Calculated properties

When BaCuAl6 (P4/mmm) is calculated with r²SCAN, the ħΩ_p is 4.6 eV, the Fermi-surface rms of the electron group velocity is 0.72 ×10⁶ m/s, the Fermi-level density of states g(E_F) summed over spin is 0.31 per eV per atom, the λ_ep is 0.34, the transport electron-phonon coupling constant is 0.35 and the energy below which phonons contribute 50% of the transport coupling constant λ_tr is 22 meV.